Calculated properties

Compound & Symmetry & Functional & Remark & Mean AM spin splitting at the HSE06 level [eV] \\
\hline
adamite-type cobalt hydroxide phosphate & - & HSE06 & - & 0.007 \\
monoclinic CuMnTeO$_{6}$ & Pc, No. 7 & a test of r2SCAN+U's magnetic order (no splitting calculated) & not an altermagnet & 0.000 \\
orthorhombic ZnFeO$_{2}$ & Fdd2, No. 43 & HSE06 & - & 0.008 \\